Simulation summary

[r²SCAN+U] SrCu(SeO₄)₂ (space group P1̄): E_hull = 64 meV atom⁻¹, ρ = 4.70 g cm⁻³
[r²SCAN+rVV10] NaHIBr (space group Cm): E_hull = 68 meV atom⁻¹, cohesive energy per atom = 2.43 eV per atom, ρ = 3.46 g cm⁻³, ΔE_f with SOC = -0.825 eV per atom